{"compound": "hafnium thallium carbide (Hf2TlC)", "space_group": "P63/mmc", "method": "DFT (r2SCAN)", "resistivity at 300 K (a) [μΩ cm]": 8.6, "resistivity at 300 K (c) [μΩ cm]": 54}
{"compound": "CoGa2Al6", "space_group": "P-62m", "method": "DFT (r2SCAN)", "resistivity at 300 K (a) [μΩ cm]": 26, "resistivity at 300 K (c) [μΩ cm]": 14}